| compound | symmetry | system | method | result |
|---|---|---|---|---|
| (100) uranium trioxide surface | Pm-3m, No. 221 | on: cation | r²SCAN+U | adsorption energy of CO on a metal or metalloid ion -0.50 eV; adsorption energy of H2O on a metal or metalloid ion -1.04 eV; adsorption energy of CO on a metal or metalloid ion less that of H2O 0.54 eV |
| (112) Ca2ScOsO6 surface | P2_1/c, No. 14 | on: cation | r²SCAN | adsorption energy of CO on a metal or metalloid ion -1.62 eV |
| (100) perovskite RbUO3 surface | - | on: cation | r²SCAN+U | adsorption energy of CO on a metal or metalloid ion -0.45 eV |
| (001) CuMg12Ni4ScO18 surface | P4/nmm, No. 129 | on: cation | r²SCAN+U | adsorption energy of CO on a metal or metalloid ion -1.28 eV; adsorption energy of H2O on a metal or metalloid ion -0.74 eV; adsorption energy of CO on a metal or metalloid ion less that of H2O -0.54 eV |